Simulation summary

## Co3Se4 (#12)
r²SCAN results
remark: other calculations of this phase find no net moment
net moment per formula unit: 1.64 μB

## InPd7 (#139)
revTPSS results
total spin moment: 0.00 μB per formula unit